Crystal & Space group & System & Method & Near-Fermi-level density of states (DOS, window half-width ≈ 0.4 eV) [states/eV per atom] \\
\hline
Nb2Pt3S6Se4 & P3m1 & neutral Pt-on-S antisite (site 3 of 6), 45-atom cell & rVV10 & 0.374 \\